DFT results

triclinic Fe3 Li4 O16 Sn2 V3 (P1) | r2SCAN+U | computed band gap: 0.83 eV
tetragonal Ge1 In4 S3 (I4/mmm), free holes | HSE06 + SOC | S at carrier concentration 1e+18 cm⁻³ and T = 600 K: -5 uV/K | S at carrier concentration 1e+19 cm⁻³ and T = 600 K: -5 uV/K | S at carrier concentration 1e+20 cm⁻³ and T = 600 K: -5 uV/K | S at carrier concentration 1e+21 cm⁻³ and T = 600 K: -7 uV/K
monoclinic ordered Sr₁.₅Ca₀.₅Pd (C2/m) | r2SCAN+rVV10 | PDOS(EF) of strontium 4d orbitals per eV per atom of Sr: 0.47 | PDOS(EF) of calcium 3d orbitals per eV per atom of Ca: 0.23 | PDOS(EF) of palladium 4d orbitals per eV per atom of Pd: 0.070
orthorhombic ordered Rb₀.₅Na₀.₅AlBiSb₃ (Pmn2₁), temperature: 300 | r2SCAN+rVV10 | LTC in the direction of easiest heat flow at room temperature from the phonon Boltzmann equation at the r2SCAN level: 1.50 W/mK | directionally averaged lattice thermal conductivity κl at room temperature for a monoisotopic composition (Peierls–Boltzmann equation, r2SCAN): 0.78 W/mK | four-phonon scattering rate of heat-carrying phonons normalized to their total rate at room temperature (Boltzmann equation, r2SCAN functional): 18.5 % | cutoff MFP giving half of the total lattice thermal conductivity at room temperature by the BTE with the r2SCAN meta-GGA: 10.9 nm | lattice contribution to the thermal conductivity along a at room temperature (Boltzmann transport, r2SCAN functional): 1.50 W/mK | κL along b at room temperature (r2SCAN, phonon BTE): 0.41 W/mK
RbNdMo2O8 (Pbcn) | DFT-r2SCAN | m*_DOS (electrons): 3.3 m_0 | NC (300 K): 1.5e+20 per cm³ | energy separation to the next conduction band: 0.00 eV | hole effective mass mp*: 4.4 m_0 | m*_DOS,h: 7.8 m_0 | Nv at room temperature: 5.5e+20 per cm³
cubic Mn1 Ni4 Pd1 (F4̄3m) | DFT-r2SCAN | magnetization: 1.07 T | spin polarization at EF: -68 %
triclinic Na1 O3 P1 (P1̄), interstitial Cu (Cuᵢ) | DFT-HSE06 | (2+/+) thermodynamic transition level above the valence band edge: 1.62 eV | (2+/+) thermodynamic transition level below the conduction band edge: 5.58 eV | (+/-) thermodynamic transition level above the valence band edge: 5.06 eV | (+/-) thermodynamic transition level below the conduction band edge: 2.14 eV
orthorhombic Al6 Pt5 (Immm) | DFT-r2SCAN (remark: doubtful: the average over energy may be far from the value at the Fermi level itself, and can even change the other way) | near-Fermi-level density of states (DOS, window half-width ≈ 0.4 eV): 0.294 states/eV per atom
tetragonal Ga1 Rb1 Te2 (I4/mcm) | DFT-HSE06 | computed band gap: 1.54 eV
monoclinic Ba1 O3 Pt1 Sr1 (C2/m) | DFT-r2SCAN | maximum phonon wavenumber: 722 cm^-1 | highest zone-center longitudinal optical phonon frequency: 692 cm^-1 | DOS-weighted average phonon frequency ωav: 242 cm^-1 | Debye temperature ΘD based on the mean phonon frequency ⟨ω⟩: 464 K | largest gap in the phonon spectrum: 69 cm^-1 | zero-point energy: 45.0 meV per atom
monoclinic Na1 Rb2 Te4 U1 (P2/m) | r2SCAN+rVV10 | U–Te nearest-neighbor distance: 2.93 angstrom | Na–Te nearest-neighbor distance: 3.20 angstrom | Rb–Te nearest-neighbor distance: 3.54 angstrom
orthorhombic P2 Zr1 (Pnma), free holes | HSE06 + SOC | S at carrier concentration 1e+18 cm⁻³ and T = 900 K: -7 uV/K | S at carrier concentration 1e+19 cm⁻³ and T = 900 K: -7 uV/K
cubic B1 Co3 Zr1 (Pm3̄m) | DFT-r2SCAN | cell volume per atom: 11.5 Å^3/atom
Sr4Se3S (R-3m), Cr on Sr's site, site 6c at 0 0 0.13 | r2SCAN+rVV10 with HSE06 band edges | no-phonon line energy for electron trapping by the defect in charge state +1: 1.75 eV | average phonon energy for electron capture in charge state +1: 21 meV
Heusler ScCu2Ga (Fm-3m) | DFT-r2SCAN | electron-phonon resistivity at 300 K: 17.0 μΩ-cm
monoclinic N1 Pd2 Pt1 Sr6 (P2₁/c) | DFT-r2SCAN | electronic DOS at the Fermi energy: 0.62 per eV per atom
monoclinic Rh1 S4 Sn1 (C2/m), 119Sn nuclear gamma resonance (NGR) spectrum | r2SCAN+rVV10 | tin isomer shift referenced to SnO₂ or CaSnO₃: 1.45 mm/s | quadrupole splitting ΔEQ of Sn: 0.55 mm/s | zz component of the Sn electric-field-gradient tensor in its principal axis system: -5.84 ×10²¹ V/m² | Sn quadrupolar asymmetry parameter ηQ: 0.94
trigonal Au3 Ga1 Mg2 (P3̄m1), (112̄0) surface plane | DFT-r2SCAN | work function φ: 4.31 eV
triclinic C₁₅H₁₃Cl₂NOS (P1̄) | DFT-r2SCAN | r2SCAN band gap before spin-orbit correction: 1.78 eV
monoclinic N3 Sr1 Ta1 Zn1 (Cc) | DFT-HSE06 | computed band gap: 3.71 eV
monoclinic O9 Ti3 V2 (C2/c) | r2SCAN+U and HSE06 | max. polar LO freq.: 834 cm^-1
monoclinic Ni1 Pt1 Te10 (C2/m), biaxially strained by +2% in the (001) plane | DFT-r2SCAN | length of lattice vector a: 10.62 angstrom | unit-cell edge length b: 8.303 angstrom | lattice constant c: 9.834 angstrom | density: 6.989 g/cm3 | average nearest-neighbour interatomic distance: 2.723 angstrom | smallest first-neighbour distance of nickel: 2.589 angstrom
tetragonal Ag1 In1 Mg2 S4 (I4̄2m), In vacancy (V_In) | r2SCAN with HSE06 band edges (remark: further charges may be stable) | (2-/3-) thermodynamic transition level above the valence band edge: 2.50 eV | (2-/3-) thermodynamic transition level below the conduction band edge: 0.32 eV
Sr2Pt3CuSi4 (P-4m2) | DFT-r2SCAN | elastic shear modulus: 48.9 GPa | Young's modulus E: 129 GPa | Poisson's ratio: 0.32 | density: 8.58 g/cm3 | modulus of hydrostatic compression: 119 GPa | universal elastic anisotropy (AU): 0.54